First-principles data

tetragonal Ca<sub>2</sub>PdAl<sub>12</sub> (space group #125) was studied in r2SCAN, where its energy above the convex hull equals 39 meV/atom, its cohesive energy per atom equals 3.69 eV per atom, its N(E<sub>F</sub>) equals 0.30 per eV per atom, its γ<sub>bare</sub> equals 10.5 mJ/(mol K²) and its density ρ equals 2.88 g/cm3.

trigonal Ba<sub>3</sub>Pd<sub>6</sub>Sb<sub>2</sub>As (space group #164) was studied in r²SCAN+rVV10, where its energy above the convex hull equals 79 meV/atom, its cohesive energy per atom equals 4.27 eV per atom, its N(E<sub>F</sub>) equals 0.51 per eV per atom, its γ<sub>bare</sub> equals 14.5 mJ/(mol K²), its density ρ equals 7.37 g/cm3 and its formation enthalpy with spin-orbit coupling equals -0.769 eV per atom.

Ni2Ir (space group C2/m) was studied in r2SCAN, where its energy above the convex hull equals 63 meV/atom, its cohesive energy per atom equals 5.43 eV per atom, its N(E<sub>F</sub>) equals 1.10 per eV per atom, its γ<sub>bare</sub> equals 7.80 mJ/(mol K²), its density ρ equals 14.29 g/cm3 and its formation enthalpy with spin-orbit coupling equals 0.040 eV per atom.

orthorhombic Pt<sub>2</sub>AlCrO<sub>8</sub> (space group #71) was studied in r2SCAN, where its energy above the convex hull equals 18 meV/atom, its cohesive energy per atom equals 4.97 eV per atom, its N(E<sub>F</sub>) equals 0.31 per eV per atom, its γ<sub>bare</sub> equals 8.6 mJ/(mol K²), its density ρ equals 8.27 g/cm3 and its formation enthalpy with spin-orbit coupling equals -1.560 eV per atom.

Within r2SCAN, orthorhombic UTcC<sub>2</sub> (space group #62) is found to have an energy above the convex hull of 0.0 meV/atom, a cohesive energy per atom of 7.01 eV per atom, a N(E<sub>F</sub>) of 0.50 per eV per atom, a γ<sub>bare</sub> of 4.68 mJ/(mol K²), a density ρ of 12.13 g/cm3 and a formation enthalpy with spin-orbit coupling of -0.313 eV per atom.

hexagonal La<sub>2</sub>CoSi<sub>3</sub> (space group #191) was studied in r2SCAN, where its energy above the convex hull equals 0.0 meV/atom, its cohesive energy per atom equals 5.17 eV per atom, its N(E<sub>F</sub>) equals 0.51 per eV per atom, its γ<sub>bare</sub> equals 7.14 mJ/(mol K²) and its density ρ equals 5.53 g/cm3.

Within r2SCAN, Sr2Au2Zn (space group C2/m) is found to have an energy above the convex hull of 15 meV/atom, a cohesive energy per atom of 3.07 eV per atom, a N(E<sub>F</sub>) of 0.46 per eV per atom, a γ<sub>bare</sub> of 5.35 mJ/(mol K²), a density ρ of 8.03 g/cm3 and a formation enthalpy with spin-orbit coupling of -0.692 eV per atom.

Within r2SCAN, MnPt4Zn5 (space group Pmma) is found to have an energy above the convex hull of 92 meV/atom, a cohesive energy per atom of 3.83 eV per atom, a N(E<sub>F</sub>) of 0.33 per eV per atom, a γ<sub>bare</sub> of 7.7 mJ/(mol K²), a density ρ of 13.58 g/cm3 and a formation enthalpy with spin-orbit coupling of -0.470 eV per atom.

tetragonal Ta<sub>14</sub>V (space group #136) was studied in r2SCAN, where its energy above the convex hull equals 7 meV/atom, its cohesive energy per atom equals 7.75 eV per atom, its N(E<sub>F</sub>) equals 0.74 per eV per atom, its γ<sub>bare</sub> equals 26.1 mJ/(mol K²), its density ρ equals 15.82 g/cm3 and its formation enthalpy with spin-orbit coupling equals -0.019 eV per atom.

trigonal CmTc<sub>2</sub>O<sub>8</sub> (space group #164) was studied in r²SCAN+rVV10, where its energy above the convex hull equals 0.0 meV/atom, its cohesive energy per atom equals 5.62 eV per atom, its N(E<sub>F</sub>) equals 0.39 per eV per atom, its γ<sub>bare</sub> equals 1.11 ×10⁻⁴ k_B/K per atom, its density ρ equals 5.65 g/cm3 and its total moment μ<sub>tot</sub> equals 8 μB per formula unit.

G-phase Hf<sub>6</sub>Co<sub>16</sub>Ge<sub>7</sub> was studied in r2SCAN, where its energy above the convex hull equals 23 meV/atom, its cohesive energy per atom equals 5.25 eV per atom, its N(E<sub>F</sub>) equals 0.38 per eV per atom, its γ<sub>bare</sub> equals 25.8 mJ/(mol K²), its density ρ equals 11.02 g/cm3 and its formation enthalpy with spin-orbit coupling equals -0.387 eV per atom.

orthorhombic V<sub>3</sub>MnRh<sub>4</sub> (space group #26) was studied in r2SCAN, where its energy above the convex hull equals 25 meV/atom, its cohesive energy per atom equals 5.30 eV per atom, its N(E<sub>F</sub>) equals 0.64 per eV per atom, its γ<sub>bare</sub> equals 12.08 mJ/(mol K²) and its density ρ equals 9.44 g/cm3.

Within r2SCAN, monoclinic Sr<sub>3</sub>Ni<sub>2</sub>As<sub>4</sub> (space group #12) is found to have an energy above the convex hull of 64 meV/atom, a cohesive energy per atom of 3.82 eV per atom, a N(E<sub>F</sub>) of 0.43 per eV per atom, a γ<sub>bare</sub> of 9.09 mJ/(mol K²) and a density ρ of 5.56 g/cm3.

Within r2SCAN, monoclinic Mn<sub>3</sub>FeAs<sub>4</sub> (space group #10) is found to have an energy above the convex hull of 29 meV/atom, a cohesive energy per atom of 3.56 eV per atom, a N(E<sub>F</sub>) of 0.42 per eV per atom, a γ<sub>bare</sub> of 7.92 mJ/(mol K²) and a density ρ of 6.45 g/cm3.

Nb2IrAu (space group P4/mmm) was studied in r2SCAN, where its energy above the convex hull equals 8 meV/atom, its cohesive energy per atom equals 6.25 eV per atom, its N(E<sub>F</sub>) equals 0.67 per eV per atom, its γ<sub>bare</sub> equals 6.32 mJ/(mol K²), its density ρ equals 14.38 g/cm3 and its formation enthalpy with spin-orbit coupling equals -0.417 eV per atom.

Mg3Pt2 (space group C2/m) was studied in r2SCAN, where its energy above the convex hull equals 54 meV/atom, its cohesive energy per atom equals 4.06 eV per atom, its N(E<sub>F</sub>) equals 0.29 per eV per atom, its γ<sub>bare</sub> equals 3.45 mJ/(mol K²), its density ρ equals 9.49 g/cm3 and its formation enthalpy with spin-orbit coupling equals -0.730 eV per atom.

Within r2SCAN, hexagonal YNi<sub>6</sub>Ga<sub>4</sub> (space group #187) is found to have an energy above the convex hull of 42 meV/atom, a cohesive energy per atom of 4.38 eV per atom, a N(E<sub>F</sub>) of 0.62 per eV per atom, a γ<sub>bare</sub> of 16.1 mJ/(mol K²) and a density ρ of 8.04 g/cm3.

Within r2SCAN, Ti6VIn (space group R-3m) is found to have an energy above the convex hull of 0.0 meV/atom, a cohesive energy per atom of 4.50 eV per atom, a N(E<sub>F</sub>) of 0.71 per eV per atom, a γ<sub>bare</sub> of 13.36 mJ/(mol K²) and a density ρ of 5.29 g/cm3.

Within r2SCAN, monoclinic Sr<sub>3</sub>Zn<sub>4</sub>In<sub>2</sub> (space group #12) is found to have an energy above the convex hull of 28 meV/atom, a cohesive energy per atom of 2.15 eV per atom, a N(E<sub>F</sub>) of 0.52 per eV per atom, a γ<sub>bare</sub> of 10.98 mJ/(mol K²) and a density ρ of 5.29 g/cm3.

monoclinic NaAuSnTe<sub>2</sub> (space group #13) was studied in r²SCAN+rVV10, where its energy above the convex hull equals 49 meV/atom, its cohesive energy per atom equals 3.11 eV per atom, its N(E<sub>F</sub>) equals 0.09 per eV per atom, its γ<sub>bare</sub> equals 1.05 mJ/(mol K²), its density ρ equals 6.54 g/cm3 and its formation enthalpy with spin-orbit coupling equals -0.419 eV per atom.

Within r2SCAN, orthorhombic Lu<sub>2</sub>Ni<sub>3</sub>Si<sub>5</sub> (space group #72) is found to have an energy above the convex hull of 0.0 meV/atom, a cohesive energy per atom of 5.36 eV per atom, a N(E<sub>F</sub>) of 0.24 per eV per atom, a γ<sub>bare</sub> of 5.8 mJ/(mol K²) and a density ρ of 7.71 g/cm3.

Within r2SCAN, tetragonal Ti<sub>4</sub>MnRu<sub>5</sub> (space group #123) is found to have an energy above the convex hull of 6 meV/atom, a cohesive energy per atom of 6.03 eV per atom, a N(E<sub>F</sub>) of 0.35 per eV per atom, a γ<sub>bare</sub> of 8.3 mJ/(mol K²) and a density ρ of 8.72 g/cm3.

Experimentally, HfRh (phase not stated) has a Sommerfeld coefficient of 2.5 mJ/(mol K²) (annealed 2 h at 1300 °C, low-temperature specific heat) and a formation enthalpy of -191.6 kJ/mol, or -0.9929 eV/atom (standard enthalpy, calorimetry at 1400 K, high-temperature mixing calorimetry). Within r2SCAN, HfRh (space group Immm) is found to have an energy above the convex hull of 6 meV/atom, a cohesive energy per atom of 6.84 eV per atom, a N(E<sub>F</sub>) of 0.43 per eV per atom, a γ<sub>bare</sub> of 2.02 mJ/(mol K²), a density ρ of 13.3 g/cm3 and a formation enthalpy with spin-orbit coupling of -0.945 eV per atom.

monoclinic Hf<sub>2</sub>Ti<sub>3</sub>TaN<sub>6</sub> (space group #12) was studied in r2SCAN, where its energy above the convex hull equals 80 meV/atom, its cohesive energy per atom equals 7.05 eV per atom, its N(E<sub>F</sub>) equals 0.42 per eV per atom, its γ<sub>bare</sub> equals 12.0 mJ/(mol K²), its density ρ equals 10.17 g/cm3 and its formation enthalpy with spin-orbit coupling equals -1.754 eV per atom.